Computed values

Crystal, Symmetry, Method, Remark, Result
orthorhombic CuPaS3, Cmcm, r2SCAN shifted to the HSE06 gap, -, calculated blueshift of the absorption onset from the bandgap 0.20 eV; threshold energy for direct absorption of 10 per micrometer 1.91 eV; direct absorption coefficient at 589 nm 25 per μm; theoretical maximum power conversion efficiency of a 0.5 μm thick solar cell from direct absorption 24.4 %
tetragonal NaZnAs, P4/nmm, r2SCAN shifted to the HSE06 gap, -, calculated blueshift of the absorption onset from the bandgap 0.18 eV; threshold energy for direct absorption of 10 per micrometer 2.51 eV; direct absorption coefficient at 589 nm 7.1 per μm; theoretical maximum power conversion efficiency of a 0.5 μm thick solar cell from direct absorption 26.8 %
Nd4Ni3O8, I4/mmm, r2SCAN+U shifted to the HSE06 gap, 4f levels left out, calculated blueshift of the absorption onset from the bandgap 0.34 eV
monoclinic Tl2Ag2USe4, C2/m, r2SCAN+rVV10 shifted to the HSE06 gap, -, calculated blueshift of the absorption onset from the bandgap 0.09 eV; threshold energy for direct absorption of 10 per micrometer 2.67 eV; direct absorption coefficient at 589 nm 2.1 per μm; theoretical maximum power conversion efficiency of a 0.5 μm thick solar cell from direct absorption 22.6 %
CsBr4Cl, I41/amd, r2SCAN+rVV10 shifted to the HSE06 gap, -, calculated blueshift of the absorption onset from the bandgap 0.00 eV; threshold energy for direct absorption of 10 per micrometer 2.37 eV; direct absorption coefficient at 589 nm 0.00 per μm; theoretical maximum power conversion efficiency of a 0.5 μm thick solar cell from direct absorption 15.1 %
orthorhombic Ba3Cr2TaO9, Ama2, r2SCAN+U shifted to the HSE06 gap, -, calculated blueshift of the absorption onset from the bandgap 0.25 eV; threshold energy for direct absorption of 10 per micrometer 1.26 eV; direct absorption coefficient at 589 nm 0.50 per μm; theoretical maximum power conversion efficiency of a 0.5 μm thick solar cell from direct absorption 22.3 %
monoclinic TlRuH2F8, C2/m, r2SCAN+rVV10 shifted to the HSE06 gap, -, calculated blueshift of the absorption onset from the bandgap 0.11 eV; threshold energy for direct absorption of 10 per micrometer 2.84 eV; direct absorption coefficient at 589 nm 0.00 per μm; theoretical maximum power conversion efficiency of a 0.5 μm thick solar cell from direct absorption 6.9 %
orthorhombic BaLaAgTeS2, Cmcm, r2SCAN+rVV10 shifted to the HSE06 gap, -, calculated blueshift of the absorption onset from the bandgap 0.89 eV; threshold energy for direct absorption of 10 per micrometer 3.38 eV; direct absorption coefficient at 589 nm 0.31 per μm; theoretical maximum power conversion efficiency of a 0.5 μm thick solar cell from direct absorption 10.8 %
hexagonal TlLaSe2, P63/mmc, r2SCAN+rVV10 shifted to the HSE06 gap, -, calculated blueshift of the absorption onset from the bandgap 0.88 eV; threshold energy for direct absorption of 10 per micrometer 3.54 eV; direct absorption coefficient at 589 nm 0.00 per μm; theoretical maximum power conversion efficiency of a 0.5 μm thick solar cell from direct absorption 2.8 %
trigonal TlAgCeCl6, P-31c, r2SCAN+rVV10 shifted to the HSE06 gap, -, calculated blueshift of the absorption onset from the bandgap 0.15 eV; threshold energy for direct absorption of 10 per micrometer 2.04 eV; direct absorption coefficient at 589 nm 13 per μm; theoretical maximum power conversion efficiency of a 0.5 μm thick solar cell from direct absorption 23.6 %
triclinic LiMo3O4(PO4)3, P-1, r2SCAN+U shifted to the HSE06 gap, -, calculated blueshift of the absorption onset from the bandgap 0.95 eV; threshold energy for direct absorption of 10 per micrometer 4.48 eV; direct absorption coefficient at 589 nm 0.00 per μm; theoretical maximum power conversion efficiency of a 0.5 μm thick solar cell from direct absorption 7.2 %
HgBeS2, Cm, r2SCAN shifted to the HSE06 gap, -, calculated blueshift of the absorption onset from the bandgap 0.11 eV; threshold energy for direct absorption of 10 per micrometer 3.22 eV; direct absorption coefficient at 589 nm 0.49 per μm; theoretical maximum power conversion efficiency of a 0.5 μm thick solar cell from direct absorption 17.4 %
RbK2AlSb2, Ibam, r2SCAN+rVV10 shifted to the HSE06 gap, -, calculated blueshift of the absorption onset from the bandgap 0.32 eV; threshold energy for direct absorption of 10 per micrometer 1.96 eV; direct absorption coefficient at 589 nm 14 per μm; theoretical maximum power conversion efficiency of a 0.5 μm thick solar cell from direct absorption 23.3 %
tetragonal Fr4O5At, I4, r2SCAN+rVV10 shifted to the HSE06 gap, -, calculated blueshift of the absorption onset from the bandgap 0.07 eV; threshold energy for direct absorption of 10 per micrometer 1.75 eV; direct absorption coefficient at 589 nm 0.78 per μm; theoretical maximum power conversion efficiency of a 0.5 μm thick solar cell from direct absorption 19.9 %
orthorhombic CdAs, Pbca, r2SCAN shifted to the HSE06 gap, -, calculated blueshift of the absorption onset from the bandgap 0.22 eV; threshold energy for direct absorption of 10 per micrometer 1.38 eV; direct absorption coefficient at 589 nm 28 per μm; theoretical maximum power conversion efficiency of a 0.5 μm thick solar cell from direct absorption 17.1 %
Li3Pm3ZrSe8, R-3m, r2SCAN+rVV10 shifted to the HSE06 gap, 4f levels left out, calculated blueshift of the absorption onset from the bandgap 0.55 eV; threshold energy for direct absorption of 10 per micrometer 2.88 eV; direct absorption coefficient at 589 nm 0.33 per μm; theoretical maximum power conversion efficiency of a 0.5 μm thick solar cell from direct absorption 13.6 %